Calculated properties

Sr3Ga10GeO20 [C2/m, monoclinic] by r2SCAN meta-GGA => unit cell volume 870.4 Å³, number of atoms in the cell 68
BiBr2Cl [C2/m, monoclinic] by r2SCAN+rVV10 => unit-cell volume (Z = 4) 545.8 Å³, volume per atom 34.11 Å³
PbCd3S4 [R3m, rhombohedral] by PET-OMAD-S (machine-learned potential) => cell volume (hexagonal axes) 644.5 Å³, number of formula units Z 3
Na2InSbI3Br3 [P1] by GGA-PBEsol => unit cell volume (10 atoms) 362.9 Å³, volume per atom 36.29 Å³
L21 YPd2In by MS2 => unit cell volume 302.8 Å³, number of atoms in the cell 16, volume per atom 18.92 Å³
KNb2O5 [Cmcm] by r2SCAN meta-GGA => unit-cell volume 448.6 Å³, number of formula units Z 4, volume per atom 14.02 Å³
C3H9NO3S [P212121, orthorhombic] by r2SCAN+rVV10 => cell volume (Z = 4) 559.6 Å³
Pd5Ag [C2/m, monoclinic] by HSE06 hybrid DFT => volume of the conventional unit cell 184.2 Å³, number of atoms in the cell 12
Ga3BSb4 [R3m] by GGA-PBEsol => unit cell volume (hexagonal axes) 618.1 Å³, number of atoms in the cell 24
ordered In0.25Al0.75P [R3m, rhombohedral] by GGA-PBE => volume of the unit cell (hexagonal axes) 531.6 Å³, number of atoms in the cell 24, volume per atom 22.15 Å³
Be2VO3F3 [C2, monoclinic] by r2SCAN meta-GGA => unit cell volume (Z = 4) 472.3 Å³
ordered MgS0.25Se0.25Te0.5 [P-42m, tetragonal] by GGA-PBEsol => unit cell volume 228.1 Å³, number of atoms in the cell 8
BaMgO2 [P3121, trigonal] by r2SCAN+D3(BJ) => conventional cell volume (Z = 3) 201.3 Å³
LiYRhBi [F-43m, cubic] by GGA-PBEsol => unit-cell volume (Z = 4) 299.1 Å³, volume per atom 18.70 Å³
BaCaNb4O8 [Pma2, orthorhombic] by r2SCAN meta-GGA => volume of the conventional unit cell 752.1 Å³, number of formula units Z 4
ordered W0.5Mo0.5Te2 [Pmn21, orthorhombic] by r2SCAN+rVV10 => cell volume V 314.3 Å³, number of atoms in the cell 12